Computed values

Cu2CdGeSe2S2 [C2, #5], Mg on the Cu site, in the growth regime where the defect forms most readily; r2SCAN with HSE06 band edges; formation energy at the VBM for charge state +1 -0.03 eV; formation energy at the VBM for charge state 0 1.16 eV
Ag3InGa2Se6 [I-4, #82], Ga monovacancy, 2b site (0, 0, 0.5), under growth conditions most favorable to the defect; r2SCAN+rVV10 with HSE06 band edges; formation energy at the VBM for charge state +3 2.15 eV; formation energy at the VBM for charge state +2 2.06 eV; formation energy at the VBM for charge state 0 2.21 eV; formation energy at the VBM for charge state -1 2.43 eV; formation energy at the VBM for charge state -2 3.21 eV; formation energy at the VBM for charge state -3 4.30 eV